Computed values

| Crystal | Space group | Case | Functional | Remark | Result |
|---|---|---|---|---|---|
| InTi2C | R3m | - | HSE | - | frequency of the lowest Γ-point optical mode (negative values denote imaginary frequencies) 94.85 1/cm |
| WAl | P4/nmm | on the lattice of WSi | LDA | - | frequency of the lowest Γ-point optical mode (negative values denote imaginary frequencies) 181.0 1/cm |
| B2 PdIn | - | under uniaxial strain of +1.5% in the [111] direction | MACE-MPA-0 (machine-learned potential) | - | frequency of the lowest Γ-point optical mode (negative values denote imaginary frequencies) 120.0 1/cm |
| RaMgPH | P3m1 | +1% biaxial strain in the (0001) plane | PET-MAD-S 1.6+D3(BJ) (machine-learned potential) | - | frequency of the lowest Γ-point optical mode (negative values denote imaginary frequencies) 107.2 1/cm |
| BaCaOSe | #186 | in the BaCaOS lattice | LC-ωPBE | - | frequency of the lowest Γ-point optical mode (negative values denote imaginary frequencies) 51.19 1/cm |
| fluorite-type FeSi2 | - | +1.2% isotropic strain within the (001) plane | PET-OMat-S (machine-learned potential) | - | frequency of the lowest Γ-point optical mode (negative values denote imaginary frequencies) 293.7 1/cm |
| CsRbAuF6 | #8 | +3% isotropic strain within the (010) plane | GGA-PBEsol | - | frequency of the lowest Γ-point optical mode (negative values denote imaginary frequencies) 48.18 1/cm |
| SrHg2In2 | #139 | - | HSE12s | - | frequency of the lowest Γ-point optical mode (negative values denote imaginary frequencies) 36.55 1/cm |
| NbS2 | #194 | - | rVV10 | - | frequency of the lowest Γ-point optical mode (negative values denote imaginary frequencies) 24.03 1/cm |
| BaSrCa2Sb2O | #107 | -2.4% isotropic strain within the (001) plane | GGA-PBEsol | - | frequency of the lowest Γ-point optical mode (negative values denote imaginary frequencies) 63.66 1/cm |
| RuIn3 | P42/mnm | +2% biaxial strain in the (110) plane | PET-OMAD-S+D3(BJ) (machine-learned potential) | - | frequency of the lowest Γ-point optical mode (negative values denote imaginary frequencies) 47.83 1/cm |
| CsK3Zn2Se4 | #8 | - | r²SCAN | - | frequency of the lowest Γ-point optical mode (negative values denote imaginary frequencies) 56.75 1/cm; mean electronic dielectric constant ε_∞ 3.993; long-wavelength refractive index n_∞ averaged over polarisation directions 1.998 |
| TiSi2C3 | #156 | - | PET-OMAD-S+D3(BJ) (machine-learned potential) | - | frequency of the lowest Γ-point optical mode (negative values denote imaginary frequencies) 63.41 1/cm; average κ_L at 300 K 79.36 W/m-K; in-plane (⊥ c) lattice thermal conductivity at 300 K 107.3 W/m-K; lattice thermal conductivity κ_L along c at 300 K 23.48 W/m-K; mean κ_lat of the monoisotopic crystal at T = 300 K 88.05 W/m-K |
| NiCu3Al4 | P4/mmm | - | MACE-MPA-0 (machine-learned potential) | doubtful: it relaxed to a cell whose proportions differ from the given one's by over 8% | frequency of the lowest Γ-point optical mode (negative values denote imaginary frequencies) 78.40 1/cm |
| K2CdSnBi2 | #156 | - | HISS | - | frequency of the lowest Γ-point optical mode (negative values denote imaginary frequencies) 16.96 1/cm |
| CaLaZnTaO6 | #8 | - | SevenNet-0+D3(BJ) (machine-learned potential) | - | frequency of the lowest Γ-point optical mode (negative values denote imaginary frequencies) 56.29 1/cm |